formula; theory; remark; result
film of ZrCu₅ on AlGaSb₂(001); r2SCAN with HSE06 band edges; this method failed its lab check; "n-type Schottky barrier height 0.41 eV; p-type Schottky barrier height 0.44 eV"
4H-SiC channel with an a-B₀.₇Sr₀.₃O₁.₃₅ dielectric; r2SCAN with hybrid band edges; "a learned potential made the glass; this method failed a lab check: barrier for electrons"; conduction band offset (barrier for electrons) 1.613 eV
4H-SiC channel with an a-AlLuO₃ dielectric; r2SCAN with hybrid band edges; "a learned potential made the glass; this method failed a lab check: barrier for electrons"; conduction band offset (barrier for electrons) 0.771 eV
film of Ta₂Si on 6H-SiC(0001̄); r2SCAN with HSE06 band edges; this method failed its lab check; "n-type Schottky barrier height 1.07 eV; p-type Schottky barrier height 1.84 eV"
Im-3m Cr(100) on R3m GeTe(11-20); r2SCAN+rVV10 with HSE06 band edges; this method failed a lab check: a barrier's change between two metals on one substrate; n-type Schottky barrier height 0.753 eV
film of Pt₂Ge on GaN(0001̄); r2SCAN with HSE06 band edges; this method failed its lab check; "n-type Schottky barrier height 1.53 eV; p-type Schottky barrier height 1.62 eV"
3C-SiC channel with an a-Si₀.₉Y₀.₁O₁.₆₇N₀.₁₉ dielectric; r2SCAN with hybrid band edges; "a learned potential made the glass; this method failed its lab check"; "conduction band offset (barrier for electrons) 3.096 eV; valence band offset (barrier for holes) 2.561 eV"
Au(110) [Fm3̄m]/AlInAs₂(100) [P4̄m2] [zincblende (110)] interface; r2SCAN+rVV10 with HSE06 band edges; this method failed a lab check: a barrier's change between two metals on one substrate; "n-type Schottky barrier height 0.693 eV; p-type Schottky barrier height 0.705 eV"